At the DFT (r2SCAN) level, ScIn2Sn [P4/mmm] shows an average interband ε₂ between 800 and 2500 nm of 52.

At the DFT (r2SCAN) level, Dy3BeCrS7 [P63] (remark: 4f levels left out) shows an E_hull of 43 meV per atom, a mass density of 5.40 g/cm3 and a total magnetic moment μ_tot excluding 4f electrons of 0.00 μB per formula unit.

At the r2SCAN+rVV10 level, non-crystalline In-Zn-Sn-Hf-O (cation ratio In:Zn:Sn:Hf = 51:22:18:9) (remark: a learned potential made the glass; this method failed its lab check; its conductivities tend to be low) shows a thermal conductivity at 600 K from Allen-Feldman theory of 0.892 W m-1 K-1.

According to DFT (r2SCAN), Ba4Ce2O7 [Cmce] has a formation energy from the elements of -3.1 eV per atom.

At the r2SCANh level, Cu8In7GaSe8S8 [C2] shows a formation energy from the elements of -0.7 eV per atom.

At the DFT (r2SCAN) level, the (110) facet of TiTaWAl [P4mm] (6.9 Å film) shows a mean density of states in a window of roughly ±0.2 eV centred on E_F of 0.828 states/eV per atom.

According to r2SCAN+rVV10 with HSE06 band edges, a PtSe2(0001) (P-3m1) contact on La2O2Se(01-11) (P-3m1) (remark: this method failed a lab check: a barrier's change between two metals on one substrate) has an n-type SBH of 2.54 eV and a p-type SBH of 0.720 eV.

At the hybrid DFT (HSE06) level, Be3ZnSeTe3 [R3m] (remark: doubtful: it includes the strain energy of another functional's geometry) shows a formation energy from the elements of -0.6 eV per atom.

According to r2SCAN+rVV10, LaZn(110) (Pm-3m) on a Zn2SnO4(001) (Imma) [spinel (100)] substrate (remark: this method failed a lab check: work of separation) has a separation work of 2.95 J/m2.

According to r2SCAN+rVV10, LiPb(10-11) (R-3m) on a Ti2AlN(0001) (P63/mmc) substrate has a separation work of 2.88 J/m2, a minimum distance across the interface d_min of 2.82 Å and a Φ(film) − Φ(substrate) of -0.782 eV.

At the DFT (r2SCAN) level, Zr2CoPt3Si4 [P-4m2] shows a G-modulus of 91.2 GPa, an E of 235 GPa, a Poisson's coefficient ν of 0.29, a mass density of 10 g/cm3, a bulk modulus of elasticity of 182 GPa and a universal anisotropy of 0.12.

According to DFT (r2SCAN), AuAlZn [P4/nmm] (3 + 3 superlattice) has a volume per atom of 18 Å3/atom.

At the DFT (r2SCAN) level, Nb6GeC3 [P21/m] shows a width of the hyperbolic energy window of 0.00 eV, a C* value in CIELAB colour space of 4, a color coordinate L* of 78, an a* value of 1, a colour coordinate b* of 3 and a minimum plasma energy over polarizations of 1.96 eV.

At the r2SCAN+SOC level, n-type conduction in Cs3As2Cl9 [P-3m1] shows a Seebeck coefficient S at T = 600 K and doping concentration 1e+18 cm⁻³ of -675 uV/K, a Seebeck coefficient S at T = 600 K and doping concentration 1e+19 cm⁻³ of -477 uV/K, a Seebeck coefficient S at T = 600 K and doping concentration 1e+20 cm⁻³ of -280 uV/K and a Seebeck coefficient S at T = 600 K and doping concentration 1e+21 cm⁻³ of -95 uV/K.

At the r2SCAN+rVV10 level, PdGaS3 [Pbam] shows a formation energy from the elements of -0.5 eV per atom.

At the DFT (r2SCAN) level, Mg3Ag2Ga3 [Cmcm] shows a silver 4d density of states at the Fermi energy per eV per silver atom of 0.054, a gallium 4s density of states at the Fermi energy per eV per gallium atom of 0.067 and a gallium 4p density of states at the Fermi energy per eV per gallium atom of 0.56.